compound	space group	measured	method	result
trigonal Ba$_{3}$SrNb$_{2}$O$_{9}$	P$\bar{3}$m1	-	r2SCAN meta-GGA	modulus of elasticity in shear 55.9 GPa; E 141 GPa; Poisson's ratio 0.26; volumetric mass density 5.86 g/cm^3; bulk modulus (K) 92.3 GPa; elastic anisotropy (universal index) 0.56
rhombohedral LiTi$_{6}$C$_{5}$O$_{2}$	R3m	-	r2SCAN meta-GGA	modulus of elasticity in shear 97 GPa; E 252 GPa
monoclinic BiSe$_{2}$	C2/m	-	r2SCAN+rVV10	modulus of elasticity in shear 16 GPa; E 40 GPa
TaZnGa2	P4/mmm	-	r2SCAN meta-GGA	modulus of elasticity in shear 55 GPa; E 145 GPa
cubic NaFe$_{5}$O$_{8}$	P4$_{3}$32	-	r2SCAN+U	modulus of elasticity in shear 75 GPa; E 198 GPa
RuPd2In3	P4/mmm	-	r2SCAN meta-GGA	modulus of elasticity in shear 51.1 GPa; E 137 GPa; Poisson's ratio 0.35; volumetric mass density 10.7 g/cm^3; bulk modulus (K) 148 GPa; elastic anisotropy (universal index) 1.1
pyrochlore Y$_{2}$Mn$_{2}$O$_{7}$	-	-	r2SCAN+U	modulus of elasticity in shear 121 GPa; E 303 GPa
tetragonal Pd$_{5}$SbP	P4/mmm	-	r2SCAN meta-GGA	modulus of elasticity in shear 37.6 GPa; E 105 GPa; Poisson's ratio 0.39; volumetric mass density 10.3 g/cm^3; bulk modulus (K) 162 GPa; elastic anisotropy (universal index) 0.27
tetragonal Ca$_{2}$ScAg$_{2}$	P4/mbm	-	r2SCAN meta-GGA	modulus of elasticity in shear 18.8 GPa; E 49.6 GPa; Poisson's ratio 0.32; volumetric mass density 4.34 g/cm^3; bulk modulus (K) 45.4 GPa; elastic anisotropy (universal index) 0.81
Na5CuO2S	P4/mmm	-	r2SCAN meta-GGA	modulus of elasticity in shear 20.2 GPa; E 52.3 GPa; Poisson's ratio 0.29; volumetric mass density 2.44 g/cm^3; bulk modulus (K) 41.1 GPa; elastic anisotropy (universal index) 1.2
hexagonal Pd$_{6}$Ga$_{2}$Sb	P$\bar{6}$2m	-	r2SCAN meta-GGA	modulus of elasticity in shear 30.5 GPa; E 85.2 GPa; Poisson's ratio 0.40; volumetric mass density 10.5 g/cm^3; bulk modulus (K) 124 GPa; elastic anisotropy (universal index) 5.8
monoclinic PbNb$_{5}$Se$_{8}$	C2/m	-	r2SCAN meta-GGA	modulus of elasticity in shear 34.9 GPa; E 90.2 GPa; Poisson's ratio 0.29; volumetric mass density 7.31 g/cm^3; bulk modulus (K) 71.1 GPa; elastic anisotropy (universal index) 0.74
hexagonal Sm$_{7}$Rh$_{3}$	P6$_{3}$mc	-	r2SCAN meta-GGA	modulus of elasticity in shear 19.8 GPa; E 52.8 GPa; Poisson's ratio 0.33; volumetric mass density 8.36 g/cm^3; bulk modulus (K) 52.8 GPa; elastic anisotropy (universal index) 0.15
tetragonal YPt$_{6}$Ga	P4/mmm	-	r2SCAN meta-GGA	modulus of elasticity in shear 64.6 GPa; E 176 GPa; Poisson's ratio 0.36; volumetric mass density 17.2 g/cm^3; bulk modulus (K) 208 GPa; elastic anisotropy (universal index) 0.49
NaCa4(BO3)3	Ama2	density = 3.056 g/cm³ (polycrystal, X-ray density, powder X-ray diffraction)	r2SCAN meta-GGA	modulus of elasticity in shear 43.4 GPa; E 113 GPa; Poisson's ratio 0.31; volumetric mass density 3.09 g/cm^3; bulk modulus (K) 96.1 GPa; elastic anisotropy (universal index) 0.36
rhombohedral Sb$_{2}$Te$_{2}$S	R$\bar{3}$m	-	r2SCAN+rVV10	modulus of elasticity in shear 20 GPa; E 49 GPa
rhombohedral TiTa$_{4}$	R$\bar{3}$m	-	r2SCAN meta-GGA	modulus of elasticity in shear 50.4 GPa; E 138 GPa; Poisson's ratio 0.37; volumetric mass density 14.4 g/cm^3; bulk modulus (K) 180 GPa; elastic anisotropy (universal index) 0.24
Li2LaTa2O7	I4/mmm	-	r2SCAN meta-GGA	modulus of elasticity in shear 72.9 GPa; E 181 GPa; Poisson's ratio 0.24; volumetric mass density 7.24 g/cm^3; bulk modulus (K) 94.9 GPa; elastic anisotropy (universal index) 1.3
kröhnkite-type Na$_{2}$Fe(SO$_{4}$)$_{2}$·2H$_{2}$O	-	-	r2SCAN+U	modulus of elasticity in shear 22.0 GPa; E 57.0 GPa; Poisson's ratio 0.29; volumetric mass density 2.83 g/cm^3; bulk modulus (K) 45.7 GPa; elastic anisotropy (universal index) 0.58
monoclinic InGa$_{2}$AlO$_{6}$	C2/c	-	r2SCAN+rVV10	modulus of elasticity in shear 79 GPa; E 207 GPa
tetragonal Pd$_{15}$InBi$_{4}$	P4/mmm	-	r2SCAN meta-GGA	modulus of elasticity in shear 35 GPa; E 98 GPa
ScPtZn3	Pm-3m	-	r2SCAN meta-GGA	modulus of elasticity in shear 53.4 GPa; E 139 GPa; Poisson's ratio 0.31; volumetric mass density 9.04 g/cm^3; bulk modulus (K) 120 GPa; elastic anisotropy (universal index) 2.3
CaCu2F8	I422	-	r2SCAN meta-GGA	modulus of elasticity in shear 6.5 GPa; E 18.6 GPa; Poisson's ratio 0.42; volumetric mass density 3.66 g/cm^3; bulk modulus (K) 38.4 GPa; elastic anisotropy (universal index) 19
AlPO4	P32	AlPO4 (berlinite, P3121): shear modulus = 33 GPa (single crystal, 298 K, isotropic average)	r2SCAN meta-GGA	modulus of elasticity in shear 14 GPa; E 36 GPa
orthorhombic Rb$_{2}$Au$_{3}$	Immm	-	r2SCAN meta-GGA	modulus of elasticity in shear 15.8 GPa; E 41.4 GPa; Poisson's ratio 0.31; volumetric mass density 8.68 g/cm^3; bulk modulus (K) 33.9 GPa; elastic anisotropy (universal index) 1.6
NaCdInBi2	P2/m	-	r2SCAN+rVV10	modulus of elasticity in shear 12 GPa; E 30 GPa
TaNi2Al3	P4/mmm	-	r2SCAN meta-GGA	modulus of elasticity in shear 90.9 GPa; E 232 GPa; Poisson's ratio 0.28; volumetric mass density 7.90 g/cm^3; bulk modulus (K) 174 GPa; elastic anisotropy (universal index) 0.89
monoclinic Cu$_{2}$GaSe$_{2}$S	Cc	-	r2SCAN meta-GGA	modulus of elasticity in shear 27.0 GPa; E 72.5 GPa; Poisson's ratio 0.34; volumetric mass density 5.30 g/cm^3; bulk modulus (K) 75.7 GPa; elastic anisotropy (universal index) 0.93
hexagonal BaGa$_{3}$	P6$_{3}$/mmc	-	r2SCAN meta-GGA	modulus of elasticity in shear 14.0 GPa; E 37.5 GPa; Poisson's ratio 0.34; volumetric mass density 5.52 g/cm^3; bulk modulus (K) 38.0 GPa; elastic anisotropy (universal index) 1.0
tetragonal NbRhGa$_{2}$	P4/mmm	-	r2SCAN meta-GGA	modulus of elasticity in shear 73.7 GPa; E 195 GPa; Poisson's ratio 0.32; volumetric mass density 9.32 g/cm^3; bulk modulus (K) 182 GPa; elastic anisotropy (universal index) 0.75
orthorhombic Ti$_{2}$Al$_{3}$	Fdd2	-	r2SCAN meta-GGA	modulus of elasticity in shear 80.8 GPa; E 197 GPa; Poisson's ratio 0.22; volumetric mass density 3.67 g/cm^3; bulk modulus (K) 118 GPa; elastic anisotropy (universal index) 0.22
rhombohedral Y$_{2}$PdAl$_{6}$Si$_{4}$	R$\bar{3}$m	-	r2SCAN meta-GGA	modulus of elasticity in shear 52.0 GPa; E 131 GPa; Poisson's ratio 0.26; volumetric mass density 3.67 g/cm^3; bulk modulus (K) 89.9 GPa; elastic anisotropy (universal index) 0.25